Computed values

DFT-PBEsol predicts that CdZnTe$_{2}$ (Fdd2) has a unit cell volume of 988.8 Å³, a number of formula units Z of 8 and a volume per atom of 30.90 Å³.
rVV10 gives C4H10N4Se2 (P21/c) a volume of the unit cell (40 atoms) of 418.5 Å³.
DFT-HSE06 predicts that Sc$_{3}$Ca$_{4}$Li (Cmmm) has a volume of the unit cell (Z = 2) of 521.2 Å³.
r²SCAN+rVV10 predicts that W$_{2}$Te$_{3}$Se (Pmn2$_{1}$) has a conventional cell volume of 301.2 Å³ and a number of formula units Z of 2.
DFT-PBE gives Ni$_{4}$Ta$_{3}$Si$_{4}$ (Immm) a unit cell volume (Z = 2) of 292.8 Å³.
DFT-PBEsol gives Ta4IrRuAl6 (P-3m1) a unit cell volume (Z = 1) of 182.0 Å³.
DFT-r2SCAN gives Al$_{4}$Pt$_{5}$Nb (Pmmm) a unit cell volume of 148.0 Å³ and a number of atoms in the cell of 10.
r²SCAN+rVV10 gives Cu$_{2}$RbI$_{3}$ (Pnma) a conventional cell volume of 789.4 Å³ and a number of formula units Z of 4.
MACE-MPA-0+D3(BJ) (machine-learned potential) gives LiYO2 (P4/nmm) a conventional cell volume (Z = 2) of 100.3 Å³.
r²SCAN+rVV10 predicts that AgCs$_{2}$BSe$_{4}$ (P$\bar{1}$) has a unit-cell volume (16 atoms) of 571.0 Å³.
DFT-r2SCAN predicts that Mg$_{6}$Ba$_{2}$Ge$_{3}$ (P$\bar{6}$2m) has a unit cell volume (Z = 1) of 289.7 Å³.
r²SCAN+rVV10 predicts that AlCuCaBa (R3m) has a unit cell volume (hexagonal axes) of 392.5 Å³, a number of atoms in the cell of 12 and a volume per atom of 32.71 Å³.
r²SCAN+rVV10 predicts that AgIO$_{2}$F$_{2}$ (Cmcm) has a cell volume of 389.3 Å³ and a number of atoms in the cell of 24.
SevenNet-l3i5 (machine-learned potential) gives Ru$_{2}$Nb$_{2}$TaN$_{5}$ (P3m1) a cell volume (Z = 1) of 108.0 Å³ and a volume per atom of 10.80 Å³.
DFT-r2SCAN predicts that Rh$_{2}$VTa (P4/mmm) has a volume of the unit cell of 58.13 Å³ and a number of formula units Z of 1.
vdW-DF2 gives manganese aluminate spinel (Fd$\bar{3}$m) a volume of the unit cell of 585.2 Å³ and a number of formula units Z of 8.